Computed values

## AgGeTeO$_6$ [C2/c, #15]
r²SCAN results
principal EFG component V$_{zz}$ at the Te site: -9.20 ×10²¹ V/m²
(V$_{xx}$ − V$_{yy}$)/V$_{zz}$ at the Te site: 0.63

## TaCoIr [C2/m, #12]
r²SCAN results
N(E$_F$) with SOC: 0.47 per eV per atom
cohesive energy with SOC: 6.64 eV per atom

## Er$_5$C$_2$Br$_9$ [P2$_1$/c, #14]
r²SCAN+rVV10 results
n-type DOS effective mass: 6.9 m_0
effective DOS N$_c$ (T = 300 K): 4.5e+20 cm^-3
energy difference between the first and second conduction bands: 0.00 eV
hole effective mass: 14 m_0
hole DOS effective mass: 8.5 m_0
effective density of states in the valence band at 300 K: 6.2e+20 cm^-3

## SiO2 [P6322], +3.38% shear strain between [11-20] and [1-100]
r²SCAN results
lowest zone-centre optic mode frequency (negative when imaginary): 16.82 1/cm
static refractive index n(0) averaged over directions: 1.448
experiment: unstrained SiO2 (phase not stated): refractive index 1.55 (average index)

## trigonal HfTe$_2$(0001) on a rhombohedral GeTe(11$\bar{2}$0) substrate
r²SCAN+rVV10 results
smallest cross-interface atomic separation: 3.49 angstrom
interface dipole Δ: 0.03 eV

## CaZr$_4$Zn$_5$ [P4/mmm, #123]
PET-OMAD-S (machine-learned potential) results
atomic volume: 18.7 Å³/atom

## V2GeC [P63/mmc], (10-10) surface
r²SCAN results
surface energy: 1.86 J/m²

## Zr$_2$Ru$_3$Sb$_2$ [R3m, #160], p-type conduction
HSE06 + SOC results
(S²σ/τ)_max at T = 300 K subject to abs(S) ≥ 100 μV/K: 7.1 ×10¹⁰ W/(m K² s)

## lanthanum rhodate [Pnma, #62]
r²SCAN results
lattice thermal conductivity along the a axis at 300 K from the Boltzmann transport equation with r2SCAN: 6.15 W/m·K
b-axis lattice thermal conductivity at 300 K from the Boltzmann transport equation with r2SCAN: 5.89 W/m·K
κ$_L$ along c at 300 K (r2SCAN-BTE): 6.39 W/m·K
κ-weighted median phonon MFP (r2SCAN, BTE, 300 K): 30.8 nm
directionally averaged lattice thermal conductivity κ$_l$ at 300 K for a monoisotopic composition (Peierls–Boltzmann equation, r2SCAN): 6.16 W/m·K
four-phonon scattering fraction for heat-carrying modes at 300 K from the Boltzmann transport equation with r2SCAN: 6.7 %
experiment: thermal conductivity 1.5 W/(m K) (GdFeO3 type, polycrystal, 300 K)

## Al$_2$SiTe [I$\bar{4}$2d, #122], hydrogen at an interstitial site, optimal growth conditions for forming the defect
r²SCAN+rVV10 with HSE06 band edges results
formation energy in the +1 charge state with the Fermi level at the valence band maximum: 0.63 eV
formation energy in the -1 charge state with the Fermi level at the valence band maximum: 2.17 eV

## Ba$_3$Nb$_2$O$_2$(PO$_4$)$_4$ [P$\bar{1}$, #2], oxygen interstitial, optimal growth conditions for forming the defect
r²SCAN with HSE06 band edges results
remark: further charges may be stable
formation energy with the Fermi level at midgap: 1.74 eV

## V$_2$InC [P6$_3$/mmc, #194]
r²SCAN results
atomic volume: 13.2 Å³/atom

## ordered SiSe$_{0.5}$S$_{1.5}$ [Cm, #8]
r²SCAN and r²SCAN+rVV10 results
refractive index for light polarized at θ = 57° from z and φ = 180° from x: 1.862
refractive index for light polarized at θ = 33° from z and φ = 0° from x: 1.946
n$_b$: 2.253

## CoVO3 [P-1]
r²SCAN+U and HSE06 results
low-frequency dielectric constant: 18.7

## YPd3AuB [P6/mmm]
r²SCAN results
minimum Pd–B interatomic distance: 2.15 angstrom
minimum Pd–Au interatomic distance: 2.82 angstrom
minimum Y–Pd interatomic distance: 3.09 angstrom
minimum Y–Au interatomic distance: 3.15 angstrom

## Mg$_2$ZnO$_3$ [Cmcm, #63]
PBEsol results
ΔH$_f$: -2.27 eV per atom

## Mg23Al30 [R-3]
r²SCAN results
elastic stiffness constant C$_{15}$: 2.0 GPa

## ZrFeSi [P4/nmm]
r²SCAN results
principal EFG component V$_{zz}$ at the Si site: 0.23 ×10²¹ V/m²
(V$_{xx}$ − V$_{yy}$)/V$_{zz}$ at the Si site: 0.00

## Rb$_2$NpI$_4$Br$_2$ [C2/m, #12]
r²SCAN+rVV10 results
electron effective mass m*: 5.20 m_0

## Tm$_2$NiAs$_2$ [P6$_3$/mmc, #194]
r²SCAN results
principal EFG component V$_{zz}$ at the Ni site: 3.33 ×10²¹ V/m²
(V$_{xx}$ − V$_{yy}$)/V$_{zz}$ at the Ni site: 0.00
magnitude of the Ni quadrupole coupling constant: 13.0 MHz
maximum nickel nuclear quadrupole resonance (NQR) frequency: 6.52 MHz

## InNbO4 [C2/m], In vacancy
r²SCAN with HSE06 band edges results
remark: further charges may be stable
zero-phonon line for electron capture in charge state +1: 3.14 eV
lattice reorganization energy λ (e⁻ capture, initial q = +1): 1.29 eV
average phonon energy ⟨ħω⟩ for electron trapping at a defect of charge +1: 89 meV
HR factor S, lower limit (e⁻ capture, charge state +1): 14.5
emission peak energy for radiative electron capture in charge state +1: 1.85 eV

## BaNa$_2$HfSe$_3$S [Cm, #8]
PBEsol results
ΔH$_f$: -1.44 eV per atom

## Mg$_2$Rh$_2$Al [P4/mbm, #127]
r²SCAN results
DOS at E$_F$: 0.23 per eV per atom

## Pb$_3$SeTe$_2$ [P$\bar{3}$m1, #164]
HSE06 results
theoretical smallest valence-to-conduction band gap at the same k-point: 0.960 eV

## Y$_2$TiFeSi$_2$ [P$\bar{4}$m2, #115]
r²SCAN results
minimum Fe–Si interatomic distance: 2.58 angstrom
minimum Ti–Si interatomic distance: 2.58 angstrom
minimum Y–Si interatomic distance: 2.94 angstrom

## CoBrF [C2/m]
r²SCAN+U+rVV10 results
m$_h$* along b: 0.39 m_0
hole mass 25° off [101]: 6.0 m_0

## Fe$_5$Cd [Cmmm, #65]
MACE-MPA-0 (machine-learned potential) results
remark: without LO-TO splitting
highest phonon wavenumber at q = 0 (without LO–TO splitting): 279 1/cm

## Sn2STe3 [P-3m1]
SOGGA results
remark: doubtful: it includes the strain energy of another functional's geometry
ΔH$_f$: -0.16 eV per atom

## Rb$_6$BaCa$_4$Zr$_3$O$_{14}$ [C2, #5]
r²SCAN results
ΔH$_f$: -2.80 eV per atom

## TiVS$_3$ [R$\bar{3}$, #148]
r²SCAN + SOC results
μ$_{orb}$ of V (spins ∥ c): -0.027 Bohr magnetons

## orthorhombic bismuth tantalate
r²SCAN results
optical dielectric constant calculated with r2SCAN: 5.28

## NaTlB$_2$Br$_8$ [R$\bar{3}$, #148]
HSE06 results
theoretical direct band gap: 5.58 eV
bandgap calculated with spin–orbit coupling (SOC): 4.90 eV
theoretical direct gap E$_g$,dir with spin-orbit coupling included: 4.94 eV